Formula  Space group  Theory  Cell volume [Å³]  Number of formula units Z
Ag₃Al₅  No. 38  HSE  267.3  2